Compound; Space group; Case; Functional; Logarithmic mean energy of the phonons that couple in r2SCAN, with any correction for spin-orbit coupling [meV]; London penetration depth without defects in r2SCAN, with any correction for spin-orbit coupling [nm]; Coherence length without defects in r2SCAN, with any correction for spin-orbit coupling [nm]; Spread of the superconducting gap over the Fermi surface in r2SCAN, with any correction for spin-orbit coupling [%]; Product of λ and the phonons' mean square energy in r2SCAN, with any correction for spin-orbit coupling [meV²]
Tc7N; R-3, no. 148; spin-orbit: if heavy; r²SCAN; 19.1; 57; 20; 19; 490